{"formula": "Sn3PO4F3", "sg": "R3, #146", "case": "positive charge carriers (holes)", "xc": "r2SCAN + spin-orbit coupling", "Seebeck coefficient (1e+18 cm⁻³ doping, 300 K) [μV/K]": 758, "Seebeck coefficient (1e+19 cm⁻³ doping, 300 K) [μV/K]": 559, "Seebeck coefficient (1e+20 cm⁻³ doping, 300 K) [μV/K]": 363, "Seebeck coefficient (1e+21 cm⁻³ doping, 300 K) [μV/K]": 175}
{"formula": "SrAlGeH", "sg": "P3m1", "xc": "DFT (r2SCAN)", "dE_g/dP [meV/GPa]": -8.0, "theoretical slope of E_g versus the natural logarithm of volume [eV]": 0.40, "theoretical volume deformation potential of the minimum direct band gap [eV]": -1.06, "hydrostatic bulk modulus [GPa]": 50.1}
{"formula": "LaNi2Al5", "sg": "Immm", "xc": "DFT (r2SCAN)", "bulk modulus K [GPa]": 102}
{"formula": "Bi2Sn4Sb", "sg": "R-3m, #166", "xc": "r2SCAN+rVV10", "DOS at the Fermi level (SOC included) [per eV per atom]": 0.40}
{"formula": "Al5InSb6", "sg": "P3m1, #156", "xc": "DFT (PBEsol)", "V/N [Å³/atom]": 30.0}
{"formula": "NaCl-type PaP", "xc": "DFT (r2SCAN)", "450 nm reflectance [%]": 32, "550 nm reflectance [%]": 24, "633 nm reflectance [%]": 29, "650 nm reflectance [%]": 32}
{"formula": "SnTa2O6", "sg": "C2/m, #12", "case": "-1.6% (001) biaxial strain", "xc": "DFT (r2SCAN)", "a [angstrom]": 9.856, "b [angstrom]": 3.791, "c-axis lattice parameter [angstrom]": 7.528, "mass density [g/cc]": 7.442, "⟨d_NN⟩ [angstrom]": 1.943, "shortest Sn–neighbor distance in the first coordination shell [angstrom]": 2.477}
{"formula": "TaRb2Cl6", "sg": "I4/mmm, #139", "xc": "r2SCAN+rVV10", "E_above_hull [meV per atom]": 0.0, "cohesive energy (E_coh) [eV per atom]": 3.98, "mass density [g/cc]": 3.80, "formation energy with SOC [eV per atom]": -1.996, "experiment": "TaRb2Cl6 (phase not stated): formation enthalpy = -1669 kJ/mol (single crystal, 298 K)"}
{"formula": "PbSe2", "sg": "I4/mcm", "case": "-1.5% uniaxial strain along [100]", "xc": "DFT (r2SCAN)", "V/N [Å³/atom]": 27.2}
{"formula": "AlB2-type YSi2 (11-20) on top of TaVO5 (010)", "xc": "r2SCAN+rVV10", "remark": "this method failed a lab check: work of separation", "interface separation energy [J/m^2]": 1.15}
{"formula": "A15 HgTi3", "xc": "DFT (PBEsol)", "lowest zone-center optical phonon frequency (negative if imaginary) [cm⁻¹]": 93.38}
{"formula": "SnLi2K2Te4 (110) surface", "sg": "Fmm2, #42", "case": "13.0 Å thick layer", "xc": "DFT-LDA", "surface electron affinity (EA) [eV]": 4.28}
{"formula": "TaAs (001) on top of WP2 (010)", "xc": "r2SCAN+rVV10", "shortest interfacial contact distance [angstrom]": 2.41}
{"formula": "Fe2BaSe3", "sg": "Pmc21, #26", "case": "for T = 300 K", "xc": "r2SCAN+rVV10", "lattice contribution to the thermal conductivity [W/m-K]": 0.58, "isotope-pure lattice thermal conductivity (LTC) [W/m-K]": 0.59, "lattice thermal conductivity at a grain size of 100 nm [W/m-K]": 0.53, "lattice thermal diffusivity (D_lat) [mm²/s]": 0.36, "isochoric volumetric heat capacity [MJ/(m³ K)]": 1.59, "heat-capacity-weighted anharmonic linewidth-to-frequency ratio in percent": 4.1}
{"formula": "LaCa6Sr", "sg": "C2/m, #12", "xc": "DFT (r2SCAN)", "⟨q_Bader⟩(Sr) [e]": 0.81, "⟨q_Bader⟩(Ca) [e]": 0.34, "⟨q_Bader⟩(La) [e]": -2.88}
{"formula": "RhHf", "sg": "Pmma, #51", "xc": "SOGGA", "electronic density of states near the Fermi level (within about 0.4 eV) [states/eV per atom]": 0.819}